Simulation summary

Within r²SCAN, Rb2Zn3(SeO3)4 (space group No. 14) is found to have a cohesive energy of 3.71 eV per atom.